DFT-r2SCAN run on Ga₅Al₂ in P4/mbm, tetragonal finished: mean interband ε2 from 800 to 2500 nm = 110
DFT-PBEsol run on KErS₂ in R3̄m, rhombohedral, lanthanum-for-erbium substitution, 1 in 7 finished: net spin moment of the cell = 18 μB, largest spin moment on one atom = 2.780 μB
HSE06+BSE run on BiAlO₂S in P4mm, tetragonal finished: refractive index at 589 nm with excitons = 2.827
DFT-r2SCAN run on Sc₆RhAs₂ in P6̄2m, hexagonal finished: site moments (Rh) = 0.15 μB
r²SCAN+U run on MnVO(PO4) in P-1 finished: mean spins with what they induce (Mn) = 5 μB, mean spins with what they induce (V) = 2 μB
r²SCAN+SOC run on KBa3TaO6 in R-3c finished: valence spin splitting = 0.00 meV, valence spin splitting coefficient α = 0.00 eV Å, conduction spin splitting = 0.00 meV, conduction spin splitting coefficient α = 0.00 eV Å
r²SCAN+U run on AgCuFe₂O₄ in P6̄m2, hexagonal, at 600 K finished: frequency below which heat is carried (50%) = 86 cm-1, frequency below which heat is carried (90%) = 225 cm-1
DFT-r2SCAN run on SrPdAu4 in P-6m2, (10-10) surface, ending in SrAu over Pd and, on the other side, ending in Au over 2 Au finished: mean surface energy = 0.98 J/m², mean tensile surface stress averaged over directions = 1.5 N/m
r²SCAN+rVV10 with HSE06 band edges run on La₃CuGeSe₇ in P6₃, hexagonal, missing selenium atom, site 6c at 0.1 0.58 0.26, in the growth that favours it most (remark: further charges may be stable) finished: formation energy with Fermi level in mid gap = 1.06 eV
DFT-r2SCAN run on Li2CuNbS4 in Pmn21 finished: electrons per atom (filled shells, Cu 3d) = 9.7, band centre from the valence band top (filled shells, Cu 3d) = -1.29 eV, electrons per atom (filled shells, Nb 4d) = 3.8, electrons per atom (filled shells, S 3p) = 4.8, band centre from the valence band top (filled shells, S 3p) = -2.71 eV
DFT-r2SCAN run on fergusonite holmium niobate finished: electron density of states mass = 3.6 m_e, effective density of conduction states at 300 K = 1.7e+20 per cm³, distance to the next conduction band = 0.00 eV, hole mass = 2.3 m_e, hole density of states mass = 2.8 m_e, effective density of valence states at 300 K = 1.2e+20 per cm³
r²SCAN+rVV10 with HSE06 band edges run on MgBr₂ (0001)/Si (111) finished: valence offset (film less substrate) = -2.85 eV
r²SCAN+U run on Sr₆CoRu₂O₁₂ in C2/m, monoclinic finished: bulk over shear modulus = 1.90, longitudinal sound speed = 6.16 km/s, transverse sound speed = 3.43 km/s, mean sound speed = 3.82 km/s, Debye temperature = 474 K, minimum lattice thermal conductivity = 1.3 W/(m K)
r²SCAN with the coupling to phonons run on Li5Ca3Ag2 in P4/mbm finished: Sommerfeld coefficient γ in r2SCAN, with any correction for spin-orbit coupling = 16.90 mJ/(mol K²)
DFT-HSE06 run on Cs₈Zr₃Ti₁₂TaAsO₃₅ in P1, triclinic finished: theoretical band gap = 2.4 eV
DFT-r2SCAN run on Mg3Zn13 in Amm2 finished: mean Bader basin volume (Mg) = 6.0 Å³, mean Bader basin volume (Zn) = 17.6 Å³
DFT-r2SCAN run on K₄ScNp₃O₁₂ in C2/m, monoclinic, neptunium-237 Mössbauer spectra finished: mean isomer shift against NpAl2 = -54 mm/s
DFT-HSE06 run on MgHg₃SSe₃ in P3m1, trigonal finished: theoretical smallest direct gap = 0.610 eV
DFT-r2SCAN run on Ba₃Sc₂F₁₂ in P4/mbm, tetragonal finished: electron density of states mass = 8.6 m_e, effective density of conduction states at 300 K = 6.3e+20 per cm³, distance to the next conduction band = 0.00 eV, hole mass = 8.0 m_e, hole density of states mass = 6.5 m_e, effective density of valence states at 300 K = 4.1e+20 per cm³
r²SCAN with hybrid band edges run on a-La₀.₅Y₀.₅O₀.₉₁N₀.₃₉/GaN interface (remark: a learned potential made the glass) finished: hole barrier = -0.515 eV
DFT-r2SCAN run on Tb3Cu4Ge4 in Immm finished: states at the Fermi level per eV per atom of its element (Tb 5d) = 0.31, states at the Fermi level per eV per atom of its element (Cu 3d) = 0.083, states at the Fermi level per eV per atom of its element (Ge 4s) = 0.011, states at the Fermi level per eV per atom of its element (Ge 4p) = 0.17
DFT-r2SCAN run on Y₂RuAl₃ in R3̄m, rhombohedral finished: interband ε2 (0.5 eV) = 46, interband ε2 (0.75 eV) = 55, interband ε2 (1 eV) = 42, interband ε2 (1.25 eV) = 29, interband ε2 (1.5 eV) = 20, interband ε2 (2 eV) = 15
DFT-HSE06 run on KNa₂BN₂ in I4/mmm, tetragonal finished: theoretical band gap = 3.1 eV
PBEsol+D3 run on chalcopyrite copper gallium disulfide, -2% uniaxial strain along [110] finished: electron effective mass = 0.13 m_e [experiment: unstrained CuGaS2 (I-42d): electron mass 0.13 m_e (phase-shift-difference)]